Simulation summary

* SnZnCs$_2$ in #63: DFT-HSE06 calculated smallest direct gap 1.07 eV, calculated energy gap including spin-orbit interaction 1.07 eV
* Ru$_2$GdSi in #63: DFT-r2SCAN volume 16.7 Å3/atom
* Zr$_8$Y in #139: DFT-r2SCAN reflectivity (450 nm) 52 %, reflectivity (550 nm) 53 %, reflectivity (633 nm) 59 %, reflectivity (650 nm) 60 %
* YBi(AsO4)2 in I-4m2, (110) surface, ending in 2 O over YAs and, on the other side, ending in 2 O over BiAs: DFT-r2SCAN average surface energy of the two slab faces 0.83 J/m^2, mean tensile surface stress τ (in-plane average) 1.6 N/m
* ZrBaP$_2$O$_8$ in #12, at the lattice parameters of BaGeP$_2$O$_8$: M11 calculated direct band gap 11.86 eV
* LiUO$_2$(PO$_4$)·4H$_2$O in #85: r²SCAN and r²SCAN+rVV10 ε$_∞$ 2.59, ionic contribution to the dielectric constant 3.55, refractive index 1.61, optical anisotropy Δn 0.083, sub-gap reflectivity R 0.054, electronic part of the polarisability (α$_{el}$) 17.5 Å³ per formula unit
* Pb2ZnO2Br2 in C2/m: r²SCAN+rVV10 energy above hull (E$_{hull}$) 17 meV per atom, E$_{coh}$ 3.68 eV/atom, calculated density 7.51 g/cm³, formation energy per atom including spin-orbit coupling -1.239 eV/atom
* In2ZrSe3 in P21/m: r²SCAN+rVV10 net magnetization 0.00 μB per atom
* Al$_2$VTi in #123: DFT-r2SCAN Im ε$_{inter}$ at ħω = 3 eV 13, Im ε$_{inter}$ at ħω = 5 eV 7.6
* NbCu4 in I4/m: DFT-HSE06 minimum optical phonon frequency ω$_{min}$ at the Γ point (imaginary modes negative) 131.1 cm⁻¹
* RhBi$_2$CaO$_6$(010) slab in #14, outermost layer half a layer of O, subsurface O, BiO, CaRh, BiO, O and 2 O: DFT-r2SCAN workfunction 4.97 eV
* InPSe3S in P1, no. 1: r²SCAN+rVV10 centroid of the In-projected phonon DOS 119 cm⁻¹, centroid of the P-projected phonon DOS 382 cm⁻¹, centroid of the Se-projected phonon DOS 139 cm⁻¹, centroid of the S-projected phonon DOS 241 cm⁻¹
* Fd-3m NdMg2(110) on I-42d ZnSnSb2(110): r²SCAN+rVV10 with HSE06 band edges (remark: this method failed a lab check: a barrier's change between two metals on one substrate; 4f levels left out) n-type Schottky barrier 0.23 eV, p-type Schottky barrier 0.13 eV
* LiAg2ZnCl6 in P1: DFT-r2SCAN reflectivity (450 nm) 6 %, reflectivity (550 nm) 10 %, reflectivity (633 nm) 13 %, reflectivity (650 nm) 13 %
* YLaLi$_2$Se$_4$ in #10: DFT-r2SCAN mean net atomic charge of Li from Bader analysis 0.91 e, mean net atomic charge of La from Bader analysis 1.83 e, mean net atomic charge of Y from Bader analysis 1.97 e, mean net atomic charge of Se from Bader analysis -1.41 e
* SrK$_2$P$_4$O$_{12}$ in #82, H interstitial ($\mathrm{H_{i}}$): DD-RSH-CAM (−/+) defect level above the top of the valence band 6.61 eV, (−/+) defect level below the bottom of the conduction band 4.10 eV